* CoCuP in No. 129: r2SCAN unscreened Drude ħω_p 4.38 eV, lowest of the three principal unscreened plasma energies 3.56 eV, lowest plasmon energy ħω_pl 19.89 eV, negative of the ratio of the real to the imaginary part of the permittivity at 633 nm 0.20, solar absorptance αs (opaque) 47 %, visible light transmission (VLT) through a 10 nm film 34 %
* MgRh14Ir in No. 123: r2SCAN unscreened Drude ħω_p 6.06 eV, lowest of the three principal unscreened plasma energies 5.61 eV, lowest plasmon energy ħω_pl 8.85 eV, negative of the ratio of the real to the imaginary part of the permittivity at 633 nm 1.3, solar absorptance αs (opaque) 17 %, visible light transmission (VLT) through a 10 nm film 12 %
* Rh5Zn2GaB2 in No. 127: r2SCAN unscreened Drude ħω_p 4.22 eV, lowest of the three principal unscreened plasma energies 3.24 eV, lowest plasmon energy ħω_pl 16.83 eV, solar absorptance αs (opaque) 44 %, visible light transmission (VLT) through a 10 nm film 28 %, spectral width of the indefinite-permittivity range 0.00 eV
* Ba2AgAl in No. 11: r2SCAN unscreened Drude ħω_p 1.55 eV, lowest of the three principal unscreened plasma energies 0.94 eV, lowest plasmon energy ħω_pl 7.95 eV, negative of the ratio of the real to the imaginary part of the permittivity at 633 nm 0.12, solar absorptance αs (opaque) 47 %, visible light transmission (VLT) through a 10 nm film 36 %
* Sr2Zn6Si3 in No. 189: r2SCAN unscreened Drude ħω_p 2.97 eV, lowest of the three principal unscreened plasma energies 2.07 eV, lowest plasmon energy ħω_pl 13.10 eV, interband absorption edge 0.40 eV, solar absorptance αs (opaque) 51 %, visible light transmission (VLT) through a 10 nm film 18 %
* RbZn13 in No. 226: r2SCAN unscreened Drude ħω_p 3.47 eV, lowest plasmon energy ħω_pl 10.84 eV, negative of the ratio of the real to the imaginary part of the permittivity at 633 nm 0.44, solar absorptance αs (opaque) 30 %, visible light transmission (VLT) through a 10 nm film 13 %, average interband ε₂ between 800 and 2500 nm 66
* CaLa3Bi4 in No. 221: r2SCAN+rVV10 unscreened Drude ħω_p 2.64 eV, lowest plasmon energy ħω_pl 12.16 eV, solar absorptance αs (opaque) 63 %, visible light transmission (VLT) through a 10 nm film 46 %, average interband ε₂ between 800 and 2500 nm 13
* SrAu4Zn2 in No. 139: r2SCAN unscreened Drude ħω_p 5.46 eV, lowest of the three principal unscreened plasma energies 5.38 eV, negative of the ratio of the real to the imaginary part of the permittivity at 633 nm 0.49, solar absorptance αs (opaque) 32 %, visible light transmission (VLT) through a 10 nm film 21 %, spectral width of the indefinite-permittivity range 0.00 eV
* Ba2Pd4GeBi3 in No. 115: r2SCAN+rVV10 unscreened Drude ħω_p 4.23 eV, lowest of the three principal unscreened plasma energies 2.30 eV, lowest plasmon energy ħω_pl 10.88 eV, negative of the ratio of the real to the imaginary part of the permittivity at 633 nm 0.76, solar absorptance αs (opaque) 41 %, visible light transmission (VLT) through a 10 nm film 55 %
* YZr2Ga6 in No. 191: r2SCAN unscreened Drude ħω_p 3.66 eV, lowest of the three principal unscreened plasma energies 2.89 eV, lowest plasmon energy ħω_pl 14.94 eV, solar absorptance αs (opaque) 47 %, visible light transmission (VLT) through a 10 nm film 23 %, spectral width of the indefinite-permittivity range 0.00 eV
* Ta3ZnC2 in No. 194: r2SCAN unscreened Drude ħω_p 3.25 eV, lowest of the three principal unscreened plasma energies 2.94 eV, lowest plasmon energy ħω_pl 19.65 eV, solar absorptance αs (opaque) 44 %, visible light transmission (VLT) through a 10 nm film 17 %, spectral width of the indefinite-permittivity range 0.00 eV
* ordered Mg7Sn0.5Si0.5 in No. 187: r2SCAN unscreened Drude ħω_p 5.25 eV, lowest of the three principal unscreened plasma energies 5.07 eV, lowest plasmon energy ħω_pl 11.82 eV, negative of the ratio of the real to the imaginary part of the permittivity at 633 nm 1.7, solar absorptance αs (opaque) 17 %, visible light transmission (VLT) through a 10 nm film 17 %
* Sc3NS2 in P-3m1: r2SCAN unscreened Drude ħω_p 4.64 eV, lowest of the three principal unscreened plasma energies 4.48 eV, lowest plasmon energy ħω_pl 11.98 eV, negative of the ratio of the real to the imaginary part of the permittivity at 633 nm 0.81, solar absorptance αs (opaque) 43 %, visible light transmission (VLT) through a 10 nm film 77 %
* LiScTl2 in P4/mmm: r2SCAN unscreened Drude ħω_p 5.46 eV, lowest of the three principal unscreened plasma energies 4.98 eV, lowest plasmon energy ħω_pl 11.21 eV, negative of the ratio of the real to the imaginary part of the permittivity at 633 nm 0.29, solar absorptance αs (opaque) 37 %, visible light transmission (VLT) through a 10 nm film 20 %
* Cu3Ag in No. 47: r2SCAN unscreened Drude ħω_p 8.60 eV, lowest of the three principal unscreened plasma energies 8.42 eV, negative of the ratio of the real to the imaginary part of the permittivity at 633 nm 1.8, solar absorptance αs (opaque) 18 %, visible light transmission (VLT) through a 10 nm film 43 %, spectral width of the indefinite-permittivity range 0.00 eV
* LaAuZn3 in No. 63: r2SCAN unscreened Drude ħω_p 4.00 eV, lowest of the three principal unscreened plasma energies 3.53 eV, lowest plasmon energy ħω_pl 11.98 eV, negative of the ratio of the real to the imaginary part of the permittivity at 633 nm 0.50, solar absorptance αs (opaque) 34 %, visible light transmission (VLT) through a 10 nm film 27 %